cubic PbZrO3 [Pm-3m] | LDA | volume of the unit cell 69.35 Å³ | number of formula units Z 1
Ga<sub>4</sub>Al<sub>3</sub>P<sub>7</sub> [R3m, #160] | GFN1-xTB (tight binding) | cell volume V (hexagonal axes, Z = 3) 923.8 Å³
BaSc<sub>2</sub>B<sub>2</sub>O<sub>7</sub> [Cmcm, #63] | PBEsol | volume of the unit cell (Z = 4) 637.5 Å³
ZrIrGe2 [Immm] | r²SCAN | cell volume V (32 atoms) 567.0 Å³ | volume per atom 17.72 Å³
Ta [Im-3m] | PBEsol | unit cell volume 35.40 Å³ | number of atoms in the cell 2
ScBN<sub>2</sub> [C2/m, #12] | r²SCAN+rVV10 | conventional cell volume (16 atoms) 147.3 Å³
GdCuPb [P6<sub>3</sub>/mmc, #194] | r²SCAN | cell volume V 138.2 Å³ | number of formula units Z 2
Fr2KTlBr6 [Fm-3m] | r²SCAN+rVV10 | cell volume (40 atoms) 1554 Å³